{"compound": "Y-Au-Zn compound YAuZn4", "space_group": "P-6m2, no. 187", "method": "r²SCAN", "remark": "metallic, and in good metals electrons carry most of the heat", "B/G": 2.10, "longitudinal speed of sound [km s⁻¹]": 4.36, "transverse elastic wave velocity vt [km s⁻¹]": 2.35, "average sound velocity [km s⁻¹]": 2.62, "TD [K]": 302, "lower limit of lattice thermal conductivity [W m-1 K-1]": 0.75}